Q: What does PET-OMAD-S (machine-learned potential) give for strontium dioxide (SrO2) (#15)?
A: The average linear thermal expansion coefficient at 300 K is 16.71 ppm/°C, the Gruneisen gamma at 300 K is 1.556, the Cp(300 K) is 64.29 J/(mol K) and the entropy at 298.15 K is 76.14 J/(mol K).
Experiment gives SrO2 (I4/mmm) a heat capacity of 69 J/(mol K) (298 K) and a standard entropy of 13 cal/(mol K) (single crystal, 298 K).